Ca6HfO8 (space group Fm-3m), ion: Cu, by: interstitial, directions: 1 | a learned potential (on structures that it relaxed and DFT didn't) | migration barrier for interstitial Cu along the easiest path, by a learned potential: 2.70 eV